Calculated properties

rhombohedral WS2, freestanding sheet, 1 layer by PET-MAD-S 1.6+D3(BJ) (machine-learned potential) => cleavage energy 0.5 J/m²
delta-GaSe [P6_3mc, No. 186], freestanding sheet, 4 layers by PET-OMat-S+D3(BJ) (machine-learned potential) => cleavage energy 0.3 J/m²
PbSe [Cmcm, No. 63], freestanding sheet, 4 layers by rev-vdW-DF2 => cleavage energy 0.4 J/m²
Bi2Te3 [R-3m], sheet, 1 layer by PET-OMat-S+D3(BJ) (machine-learned potential) => cleavage energy 0.4 J/m²
GeSSe [P3m1, No. 156], freestanding sheet, 1 layer by PBE+D3(BJ) => cleavage energy 0.4 J/m²
Mo2ZrO8 [P-3m1, No. 164], freestanding sheet, 3 layers by PET-MAD-S 1.6+D3(BJ) (machine-learned potential) => cleavage energy 0.5 J/m²
W2MoS3Se3 [Cm], sheet, 2 layers by rev-vdW-DF2 => cleavage energy 0.4 J/m²
BP [P6_3/mmc, No. 194], freestanding sheet, 1 layer by DFT (LDA) => cleavage energy 0.2 J/m²
MoWS2Te2 [Cm, No. 8], freestanding sheet, 1 layer by PET-OMat-S+D3(BJ) (machine-learned potential) => cleavage energy 0.5 J/m²
ScSbSe2Te [R3m, No. 160], freestanding sheet, 2 layers by PBE+D3(BJ) => cleavage energy 0.6 J/m²
BiTeCl [P63mc], sheet, 1 layer by PBE+D3 => cleavage energy 0.3 J/m²
2H-TaS2 [P6_3/mmc, No. 194], freestanding sheet, 2 layers by PBE+D3(BJ) => cleavage energy 0.6 J/m²
Sn2S3Se [C2/m], sheet, 2 layers by PET-MAD-S 1.6+D3(BJ) (machine-learned potential) => cleavage energy 0.3 J/m²
W2NbS3Se3 [Cm, No. 8], freestanding sheet, 2 layers by PBE+D3(BJ) => cleavage energy 0.6 J/m²
HfTiTe10 [Amm2], sheet, 1 layer by PBE+D3(BJ) => cleavage energy 0.4 J/m²
GeS2 [P4_2/nmc, No. 137], freestanding sheet, 4 layers by PBE+D3 => cleavage energy 0.3 J/m²
WO2 [P6_3/mmc, No. 194], freestanding sheet, 1 layer by rev-vdW-DF2 => cleavage energy 0.3 J/m²
CdCl2 [R-3m, No. 166], freestanding sheet, 5 layers by r2SCAN+D3(BJ) => cleavage energy 0.2 J/m²
α-AgF2 [Pbca], sheet, 1 layer by r2SCAN+D3(BJ) => cleavage energy 0.7 J/m²
TaMoSe4 [Cm], sheet, 2 layers by PBE+D3(BJ) => cleavage energy 0.6 J/m²
rhombohedral graphite (C), freestanding sheet, 2 layers by DFT (LDA) => cleavage energy 0.1 J/m²
3R-Nb2CS2, freestanding sheet, 2 layers by PBE+D3(BJ) => cleavage energy 0.6 J/m²
MoSeTe [P-3m1, No. 164], freestanding sheet, 4 layers by PBE+D2 => cleavage energy 0.5 J/m²
MgCl2 [Pmma, No. 51], freestanding sheet, 3 layers by rev-vdW-DF2 => cleavage energy 0.2 J/m²